Simulation summary

r2SCAN+rVV10 gives Cs2LiVSe4 in Fddd a theoretical energy band gap of 1.4 eV.
AM05 predicts that TiWPtAl3 in Amm2 (-3% uniaxial strain along [010]) has a theoretical energy band gap of 0.0 eV.